DFT (PBEsol) predicts that La4O4STe (space group No. 65) (biaxially strained by +1.6% in the (100) plane, cell otherwise fixed) has a minimum optical phonon frequency ω_min at the Γ point (imaginary modes negative) of 25.11 1/cm, a direction-averaged optical dielectric constant of 6.341 and a n_avg (long-wavelength limit, mean over directions) of 2.518.
r2SCAN meta-GGA predicts that Ag6F8Sr (space group No. 148) (ε_[1-100] = -1.5%, uniaxial) (remark: doubtful: the cell may not be fully relaxed) has a minimum optical phonon frequency ω_min at the Γ point (imaginary modes negative) of 28.06 1/cm and a direction-averaged optical dielectric constant of 3.395.